Calculated properties

Formula  Symmetry  Case  Theory  Result
La<sub>5</sub>Zr<sub>2</sub>S<sub>12</sub>  C2/m  -  r2SCAN+rVV10  DOS(E<sub>F</sub>) 0.66 per eV per atom
NaHgN3O6  R3  -  HSE06+BSE  binding energy of the first direct exciton 1.498 eV
Ta<sub>4</sub>ZnGa  P4/mcc  -  r²SCAN  modulus of rigidity 128 GPa; Young's modulus (Y) 316 GPa; Poisson ratio (ν) 0.24; ρ 14.3 g/cm3; bulk modulus of elasticity 202 GPa; universal anisotropy 0.19
NbV<sub>2</sub>Sn  P4/mmm  -  r²SCAN  Sn 5p orbital occupancy per atom 3.1; occupied Sn 5p band centre relative to E<sub>F</sub> -3.71 eV
Sc<sub>2</sub>MgPd<sub>4</sub>Al (101)  P4/mmm  2 Sc termination above 2 Pd and, on the other side, 2 Pd termination above MgAl  r²SCAN  average surface energy 1.52 J m⁻²; isotropic part of the mean tensile surface stress 2.0 N/m
P4ON6  Pnnm  C on O's site, in equilibrium with the phases into which the crystal would decompose  r2SCAN with HSE06 band edges  defect formation energy at the valence band maximum (q = 0) 3.69 eV; defect formation energy at the valence band maximum (q = -1) 6.48 eV; defect formation energy at the valence band maximum (q = -2) 10.50 eV
NaMgCoH<sub>6</sub>  F-43m  -  r²SCAN  Co 3d orbital occupancy per atom 8.0; centroid of the occupied Co 3d PDOS (E<sub>VBM</sub> = 0) -0.73 eV; H 1s orbital occupancy per atom 1.4; centroid of the occupied H 1s PDOS (E<sub>VBM</sub> = 0) -2.82 eV
Cs<sub>3</sub>AgF<sub>5</sub>  P4/mbm  -  r²SCAN  ΔE<sub>f</sub> -2.4 eV per atom